Within r2SCAN+rVV10, CaMg5(CO3)(PO4)3(OH) (P-1) is found to have a C44 of 55.6 GPa, a C55 of 63.2 GPa, a C66 of 56.9 GPa, a C14 of -13.5 GPa, a C15 of -3.1 GPa and a C16 of 10.9 GPa.
triclinic AuCsBr2Cl6 (P1, no. 1) was studied in r2SCAN+rVV10, where its minimum Br–Cl interatomic distance equals 2.24 Å, its minimum Au–Cl interatomic distance equals 2.28 Å and its minimum Cs–Cl interatomic distance equals 3.51 Å.
Within PET-MAD-S 1.6 (machine-learned potential), YLuV$_{2}$Se$_{8}$ (I$\bar{4}$, no. 82) is found to have a lowest zone-centre optic mode frequency (negative when imaginary) of 49.24 cm⁻¹.
Within r2SCAN+U+rVV10, In$_{3}$CrCl$_{6}$ (R$\bar{3}$c, no. 167) is found to have an average In Bader charge of 0.83 e, an average Cr Bader charge of 1.64 e and an average Cl Bader charge of -0.69 e.
Na$_{2}$MnSe$_{2}$S (C2/m, no. 12) was studied in r2SCAN meta-GGA, where its calculated band-gap energy equals 0.7 eV.
ordered Hg$_{0.4}$Cd$_{0.6}$Se$_{0.2}$S$_{0.8}$ (I$\bar{4}$m2, no. 119) was studied in G0W0@r2SCAN (with r2SCAN's spin-orbit coupling added), where its calculated smallest direct gap from G0W0 with spin-orbit coupling equals 1.04 eV and its calculated E$_{g}$,dir − E$_{g}$ (G0W0+SOC) equals 0.00 eV.
Within r2SCAN+rVV10, DyScSb (P4/nmm, no. 129) (remark: 4f levels left out) is found to have a N(E$_{F}$) with SOC of 0.63 per eV per atom.
RePCl9 (P-1) was studied in r2SCAN+rVV10, where its Re a-axis RMS displacement at 298 K equals 0.125 Å, its √⟨u_b²⟩ of Re at 298 K equals 0.128 Å, its rms displacement of Re along c at 298 K equals 0.133 Å, its P a-axis RMS displacement at 298 K equals 0.141 Å, its √⟨u_b²⟩ of P at 298 K equals 0.143 Å and its rms displacement of P along c at 298 K equals 0.145 Å.
ordered Bi$_{2}$Se$_{0.5}$S$_{1.5}$Te (Pm, no. 6) was studied in OFR2, where its average electron effective mass equals 0.18 m_0.
Within r2SCAN+rVV10, BaScTe$_{3}$ (Pnma, no. 62) is found to have a mean Bader atomic volume of barium of 27.4 Å³, a mean Bader atomic volume of scandium of 11.8 Å³ and a mean Bader atomic volume of tellurium of 42.1 Å³.
Y$_{4}$ZnSb (F$\bar{4}$3m, no. 216) was studied in r2SCAN meta-GGA, where its unsigned quadrupole coupling constant (QCC) of Sb equals 163 MHz and its maximum antimony nuclear quadrupole resonance (NQR) frequency equals 48.8 MHz.
YRh$_{2}$Sb (P2$_{1}$/m, no. 11) was studied in r2SCAN meta-GGA, where its lightness (L*) equals 74, its CIELAB a* (+ red, − green) equals 0.00, its color parameter b* equals 2 and its CIELAB chroma C* equals 2.